We ran r2SCAN+rVV10 on C7H5NO5Sr (P-1) and found that its elastic constant (C11) is 57.0 GPa, its elastic constant (C12) is 32.8 GPa, its elastic constant (C13) is 29.0 GPa, its elastic constant (C22) is 46.9 GPa, its elastic constant (C23) is 22.0 GPa and its elastic constant (C33) is 125 GPa. We ran r2SCAN meta-GGA on RhPdGe2 (No. 11) and found that its elastic constant (C44) is 76.4 GPa, its elastic constant (C55) is 94.4 GPa, its elastic constant (C66) is 81.9 GPa, its elastic constant (C15) is 2.2 GPa, its elastic constant (C25) is -1.1 GPa and its elastic constant (C35) is 3.8 GPa. We ran r2SCAN meta-GGA on CuCo4GaS8 (No. 216) and found that its elastic constant (C11) is 192 GPa, its elastic constant (C12) is 83.3 GPa and its elastic constant (C44) is 74.3 GPa. When Zr3NiPdAuZn3 (P-6) is calculated with r2SCAN meta-GGA, the elastic constant (C11) is 214 GPa, the elastic constant (C12) is 104 GPa, the elastic constant (C13) is 119 GPa, the elastic constant (C33) is 159 GPa and the elastic constant (C44) is 64.4 GPa. When BaSrPdAg (No. 38) is calculated with r2SCAN meta-GGA, the elastic constant (C11) is 49.7 GPa, the elastic constant (C12) is 26.0 GPa, the elastic constant (C13) is 25.7 GPa, the elastic constant (C22) is 48.7 GPa, the elastic constant (C23) is 19.7 GPa and the elastic constant (C33) is 46.1 GPa. We ran r2SCAN meta-GGA on KNa(O2)3 (No. 2) and found that its elastic constant (C11) is 30.8 GPa, its elastic constant (C12) is 27.0 GPa, its elastic constant (C13) is 12.6 GPa, its elastic constant (C22) is 36.2 GPa, its elastic constant (C23) is 13.4 GPa and its elastic constant (C33) is 57.2 GPa. We ran r2SCAN meta-GGA on Ba3ZnSi3 (No. 44) and found that its elastic constant (C44) is 23.4 GPa, its elastic constant (C55) is 15.0 GPa and its elastic constant (C66) is 35.3 GPa. When Li2Th(AsO4)2 (No. 14) is calculated with r2SCAN meta-GGA, the elastic constant (C44) is 38.3 GPa, the elastic constant (C55) is 31.6 GPa, the elastic constant (C66) is 40.9 GPa, the elastic constant (C15) is -17.1 GPa, the elastic constant (C25) is 2.5 GPa and the elastic constant (C35) is -11.9 GPa. When Ti2FeAl3 (No. 194) is calculated with r2SCAN meta-GGA, the elastic constant (C11) is 255 GPa, the elastic constant (C12) is 64.1 GPa, the elastic constant (C13) is 57.7 GPa, the elastic constant (C33) is 262 GPa and the elastic constant (C44) is 101 GPa. When Mg2Pd2Zn3 (No. 12) is calculated with r2SCAN meta-GGA, the elastic constant (C46) is 5.5 GPa. When sodium orthogermanate (Na4GeO4) (No. 2) is calculated with r2SCAN meta-GGA, the elastic constant (C44) is 30.0 GPa, the elastic constant (C55) is 29.8 GPa, the elastic constant (C66) is 34.9 GPa, the elastic constant (C14) is 2.3 GPa, the elastic constant (C15) is 8.4 GPa and the elastic constant (C16) is -0.3 GPa. We ran r2SCAN meta-GGA on Ti4In (Immm) and found that its elastic constant (C11) is 209 GPa, its elastic constant (C12) is 102 GPa, its elastic constant (C13) is 25.6 GPa, its elastic constant (C22) is 122 GPa, its elastic constant (C23) is 86.9 GPa and its elastic constant (C33) is 204 GPa.